At the Boltzmann equation in PET-MAD, on a structure that the potential relaxed and DFT didn't level, CaTiO3 in R3c (temperature: 600) shows a mean phonon thermal conductivity κph at 600 K from the Peierls-Boltzmann equation with a learned interatomic potential of 3.33 W/(m·K), a maximum directional lattice thermal conductivity κ_lat at T = 600 K (BTE with MLIP force constants) of 3.44 W/(m·K), a κL along the lowest-κ direction at 600 K (MLIP, BTE) of 3.10 W/(m·K), a max-to-min anisotropy ratio of the phonon thermal conductivity at 600 K from BTE calculations with a machine-learned force field of 1.11, a mean lattice contribution to the thermal conductivity at 600 K with all elements monoisotopic (Boltzmann equation, machine-learnt potential) of 3.33 W/(m·K) and a mean frequency-normalised phonon linewidth at 600 K from MLIP-based Boltzmann transport of 7.5 %.